Simulation summary

- ScZrAg4Ga2 [P-6m2]: MACE-MPA-0 (machine-learned potential) volume of the conventional unit cell (Z = 1) 152.9 Å³
- NaYbS2 [R-3m]: PBE volume of the conventional unit cell (hexagonal axes, Z = 3) 270.5 Å³
- ordered Mg0.5Hg0.5O [R-3m]: HSE06 volume of the conventional unit cell (hexagonal axes) 161.0 Å³, number of atoms in the cell 12, volume per atom 13.42 Å³
- ZnIn2Se4 [I-4]: PBE volume of the conventional unit cell (14 atoms) 397.3 Å³